BaMnSO in P21/m, -1% biaxial strain in the (010) plane
functional: HSE06
longest Mn–neighbour distance in the first coordination sphere: 1.988 Å
out-of-plane strain ε⊥ for the (010) orientation: 0.360 %